{"formula": "orthorhombic strontium titanium trioxide", "sg": "Imma, orthorhombic", "case": "Nd substitutional on Sr (NdSr)", "xc": "DFT-HSE06", "remark": "By its imaginary polar vibration the perfect crystal would distort at 0 K, and these numbers are for the undistorted form; 4f levels left out", "(+1/0) defect level above the top of the valence band [eV]": 3.38, "donor ionization energy (+1/0) [eV]": 0.00}
{"formula": "Ca3N2", "sg": "R-3c", "case": "Ca vacancy", "xc": "DFT-HSE06", "(+4/+3) defect level above the top of the valence band [eV]": 0.10, "(+4/+3) defect level below the bottom of the conduction band [eV]": 1.62}
{"formula": "orthorhombic RbGe3As3", "sg": "Pnma, orthorhombic", "case": "vacant Rb site (VRb)", "xc": "DFT-HSE06", "acceptor ionization energy (0/−1) [eV]": 0.06, "(0/−1) defect level below the bottom of the conduction band [eV]": 1.16}
{"formula": "orthorhombic MgBa2As2", "sg": "Cmc2_1, orthorhombic", "case": "O substitutional on As (OAs), Wyck. 4a, frac. coords. 0 0.17 0.71", "xc": "r2SCAN+rVV10 with HSE06 band edges", "(+1/0) defect level above the top of the valence band [eV]": 1.26, "donor ionization energy (+1/0) [eV]": 0.20}